Calculated properties

compound & symmetry & method & result \\
\hline
Na$_{2}$Sr$_{2}$Ti$_{4}$VSi$_{2}$O$_{16}$(PO$_{4}$) & No. 7 & r²SCAN & unit cell volume (Z = 2) 885.8 Å³ \\
La$_{2}$PtSe & No. 166 & DFT-LDA & conventional cell volume (hexagonal axes) 321.3 Å³; number of atoms in the cell 12 \\